r2SCAN gives Ba₂PtAu (space group Amm2) a ρ × λ (worst axis) of 25.1 ×10⁻¹⁶ Ω m².